zinc blende CdTe by r2SCAN+D3 -> volume of the conventional unit cell 277.3 Å³, number of formula units Z 4, volume per atom 34.66 Å³
RbTbTe2 (space group R-3m) by r2SCAN+rVV10 -> unit-cell volume (hexagonal axes) 442.4 Å³, number of atoms in the cell 12, volume per atom 36.87 Å³
B2 AlCo by EAM (force field) -> unit cell volume 26.15 Å³, number of atoms in the cell 2
β-tin Si (space group I41/amd) by vdW-DF -> unit-cell volume 65.75 Å³, number of atoms in the cell 4, volume per atom 16.44 Å³
Mo3Nb3CN5 (space group P4mm) by PET-OMat-S (machine-learned potential) -> cell volume V (12 atoms) 127.0 Å³
delafossite CoPdO2 (space group R-3m) by AM05 -> volume of the unit cell (hexagonal axes) 121.0 Å³, number of atoms in the cell 12
CdO2Zn (space group I41/amd) by DFT (PBEsol) -> cell volume 182.9 Å³, number of formula units Z 4
Mg2ScY3 (space group P4/mmm) by HSE06 hybrid DFT -> unit cell volume 170.9 Å³, number of atoms in the cell 6
Ag5CrGa5Mn4Te15 (space group Cm) by HSE06 hybrid DFT -> unit cell volume (60 atoms) 1885 Å³
O6Pb2SbV (space group Amm2) by PET-MAD-S 1.6 (machine-learned potential) -> volume of the conventional unit cell (Z = 2) 345.7 Å³
B2 AlSc by PET-OMat-S (machine-learned potential) -> volume of the unit cell 38.64 Å³, number of formula units Z 1
TaNbS5 (space group Immm) by MACE-MPA-0 (machine-learned potential) -> unit cell volume 706.1 Å³, number of atoms in the cell 28
V6PtZn (space group Pm-3) by r2SCAN+D3(BJ) -> cell volume V (8 atoms) 105.9 Å³
NPSr2Tl2 (space group Pmmm) by DFT (PBE) -> volume of the unit cell (Z = 1) 176.3 Å³
IrPt7 (space group Fm-3m) by r2SCAN+SOC -> cell volume V 485.4 Å³, number of formula units Z 4
A15 GaMo3 by BEEF-vdW -> conventional cell volume 123.1 Å³, number of formula units Z 2
HfMg2O6Zr (space group I4/m) by SevenNet-0 (machine-learned potential) -> unit cell volume 254.3 Å³, number of formula units Z 2
CdC5N4H5Cl3 (space group P21/c) by r2SCAN+rVV10 -> volume of the unit cell 951.8 Å³, number of formula units Z 4
Cu6O8Zr (space group Fm-3m) by r2SCAN meta-GGA -> unit cell volume 771.6 Å³, number of atoms in the cell 60
Al4As3Sb (space group Pmm2) by DFT (PBEsol) -> unit cell volume 195.2 Å³, number of formula units Z 1, volume per atom 24.40 Å³
Li4TeO5 (space group I4/m) by HSE06 hybrid DFT -> cell volume (20 atoms) 187.4 Å³
N2Ta2Ti3Zr3 (space group Fmmm) by HSEsol -> volume of the unit cell 631.0 Å³, number of atoms in the cell 40, volume per atom 15.78 Å³
Li7Sn2 (space group Cmmm) by r2SCAN meta-GGA -> unit cell volume (Z = 4) 637.6 Å³, volume per atom 17.71 Å³
F3Na4NbS2 (space group P3m1) by HSE06+D3 -> cell volume V (Z = 1) 139.0 Å³, volume per atom 13.90 Å³
Rb3PtO2 (space group P42/mnm) by DFT (PBE) -> unit cell volume 317.6 Å³, number of atoms in the cell 12
InLi2Pb (space group Fm-3m) by DFT (PBEsol) -> volume of the unit cell (Z = 4) 321.1 Å³
CaMgO2 (space group P4/mmm) by SevenNet-0 (machine-learned potential) -> volume of the conventional unit cell (Z = 1) 48.28 Å³
WHfTe4 (space group Cm) by r2SCAN+rVV10 -> cell volume (Z = 2) 325.2 Å³
Ag8Sn (space group I4/mmm) by r2SCAN meta-GGA -> unit cell volume 323.3 Å³, number of formula units Z 2
hcp Ti by BEEF-vdW -> volume of the unit cell (2 atoms) 34.66 Å³
Co2FeMn (space group P4/mmm) by MEAM (force field) -> volume of the unit cell 45.94 Å³, number of formula units Z 1
BaCo2KO6 (space group Pmc21) by r2SCAN meta-GGA -> volume of the unit cell (20 atoms) 301.2 Å³